Simulation summary

| compound | symmetry | system | theory | remark | result |
|---|---|---|---|---|---|
| Pt-Ag-Au compound PtAg4Au3 | No. 12 | - | r²SCAN | - | R(450 nm) 52 %; R(550 nm) 61 %; R(633 nm) 69 %; R(650 nm) 71 % |
| scandium molybdenum oxide Sc3MoO6 | No. 148 | - | r2SCAN+U | - | electron effective mass 2.50 m_0 |
| TiSiC2 | No. 186 | -1.5% biaxial strain in the (10-10) plane | PBEsol | - | calculated band gap 0.95 eV |
| zinc mercury vanadium oxide ZnHgV2O7 | No. 5 | - | PBEsol | - | volume 13.2 A^3/atom |
| Sr2NiMoO6 | Fm-3m | - | r2SCAN+U | has imaginary modes; without LO-TO splitting | highest-frequency Γ mode without LO–TO splitting 840 cm-1 |
| MgSe2O6F2 | P-3 | - | r2SCAN+rVV10 | - | principal component of the electric field gradient at the magnesium site -0.039 ×10²¹ V/m²; asymmetry parameter of the electric field gradient at Mg 0.00; modulus of the magnesium nuclear quadrupole coupling e²Qq/h 0.187 MHz; max. NQR freq. (Mg) 0.056 MHz; principal component of the electric field gradient at the selenium site 16.0 ×10²¹ V/m²; asymmetry parameter of the electric field gradient at Se 0.00 |
| copper cobalt iridium sulfide CuCoIrS4 | No. 74 | - | r²SCAN | - | bulk elastic modulus 124 GPa |
| Ba-Rh-Pd-In compound BaRhPd2In4 | No. 166 | - | r²SCAN | - | volume 23.2 A^3/atom |
| SnSiGeO6 | No. 1 | +2.4% biaxial strain in the (010) plane, other dimensions held | PBEsol | doubtful | hole effective mass (harmonic mean over directions) 4.540 m_0 |
| GdCCl | No. 12 | - | r2SCAN+rVV10 | - | principal component of the electric field gradient at the gadolinium site -12.2 ×10²¹ V/m²; asymmetry parameter of the electric field gradient at Gd 0.27; modulus of the gadolinium nuclear quadrupole coupling e²Qq/h 375 MHz; max. NQR freq. (Gd) 190 MHz; principal component of the electric field gradient at the carbon site -4.68 ×10²¹ V/m²; asymmetry parameter of the electric field gradient at C 0.06 |
| Hf-Pt-Zn compound HfPt2Zn | No. 59 | - | r²SCAN | - | elastic stiffness C44 49.5 GPa; elastic stiffness C55 42.0 GPa; elastic stiffness C66 53.3 GPa |
| BeHg3S4 | I-42m | - | LDA | - | hole effective mass (harmonic mean over directions) 0.143 m_0 |
| zirconium chromium antimonide Zr6CrSb2 | No. 189 | - | r²SCAN | - | modulus of the antimony nuclear quadrupole coupling e²Qq/h 27.0 MHz; max. NQR freq. (Sb) 8.09 MHz |
| C6H17NO2P2 | P-1 | - | r2SCAN+rVV10 | - | principal component of the electric field gradient at the nitrogen site -11.4 ×10²¹ V/m²; asymmetry parameter of the electric field gradient at N 0.23; modulus of the nitrogen nuclear quadrupole coupling e²Qq/h 5.64 MHz; max. NQR freq. (N) 4.55 MHz |
| sodium zirconium fluoride Na5Zr2F13 | No. 12 | - | r²SCAN | - | square root of the per-axis mean-square displacement (MSD) of Na at 298 K 0.127 Å; square root of the per-axis mean-square displacement (MSD) of Zr at 298 K 0.086 Å; square root of the per-axis mean-square displacement (MSD) of F at 298 K 0.132 Å |
| magnesium iodide (0001)/antimony triiodide (0001) interface | - | - | r2SCAN+rVV10 | - | ideal work of separation 0.196 J/m²; minimum distance across the interface d_min 4.23 Å; dipole-induced potential shift at the interface -0.0318 eV |
| AgPdF4 | P21/c | - | r²SCAN | - | largest sphere-integrated spin magnetic moment 0.59 μ_B; energy by which the best altermagnetic configuration is favored over the best non-altermagnetic one -1.1 meV per magnetic atom |
| F-43m BAs(110) on P-4m2 AlInAs2(112) [zincblende (110)] | - | - | r2SCAN+rVV10 with HSE06 band edges | - | VBO (film relative to the substrate) 0.58 eV; CBO (film relative to the substrate) 0.94 eV |
| SrCrVO5 | C2/c | at 600 K | r2SCAN+U | - | intragrain lattice thermal conductivity along a for a grain size of 100 nm 2.1 W/mK; intragranular κ_lat along the b axis (grain size 100 nm) 2.0 W/mK; lattice thermal conductivity κ_L of an individual 100 nm crystallite along the c axis 2.2 W/mK |
| strontium calcium lead chloride SrCa2PbCl8 | No. 10 | - | r2SCAN+rVV10 | - | ΔH_f -2.46 eV per atom |
| Sc8N5 | R-3m | - | r²SCAN | - | Sc 3d PDOS at E_F (states/eV/Sc atom) 0.72; N 2p PDOS at E_F (states/eV/N atom) 0.029 |
| barium palladium platinum chloride Ba4PdPtCl2 | No. 10 | - | r2SCAN+rVV10 | - | real part of the dielectric function at 633 nm 5.1; imaginary part of the dielectric constant at a wavelength of 633 nm 3.9 |
| lead bismuth osmium oxide PbBiOsO6 | No. 163 | - | r²SCAN | - | Os magnetic moment 0.52 μ_B |
| P0.12Te0.88 glass | - | - | r2SCAN with HSE06's shift | a learned potential made the glass; this method failed a lab check: Tauc gap, between like materials | calculated Tauc bandgap E_g 0.580 eV |